Calculations on CdZnTeSe (space group P3m1) with r2SCAN+rVV10 yield a volume of 28 Å³ per atom.
With DD-RSH-CAM, we obtain for ScAlO$_3$ perovskite (space group Pnma) a computed DD-RSH-CAM minimum direct gap minus fundamental gap of 0.18 eV.
With r2SCAN+rVV10, we obtain for the (213) surface of In2PbSe (space group I-42d) a surface energy of 0.5 J/m^2.
Calculations on LaCr$_6$S$_8$ (space group R-3) with DFT-r2SCAN yield a formation enthalpy of -1.2 eV atom⁻¹.
With optB86b-vdW, we obtain for Rb$_2$Pt$_2$Ge (space group P-3m1) (non-spin-polarized) a density of 6.00 g/cm^3 and a Fermi-level density of states of 0.498 per eV per atom.
Calculations on the AlP/AlAs heterojunction on AlAs$_{0.375}$P$_{0.625}$(001) with HSE06 with spin–orbit coupling yield an E$_c$(second layer) - E$_c$(first layer) of 0.252 eV, an E$_v$(first layer) - E$_v$(second layer) of -0.561 eV, a computed E$_g$(first layer) of 2.10 eV and a computed E$_g$(second layer) of 1.79 eV.
With DFT-r2SCAN, we obtain for PdAl(100) (space group P2$_1$3) a work function of 4.4 eV.
Calculations on LaNiRhSbP (space group P4/nmm) with DFT-r2SCAN yield a L* of 75, a CIELAB a* (+ red, − green) of 1, a color parameter b* of 1 and a CIELAB chroma C* of 2.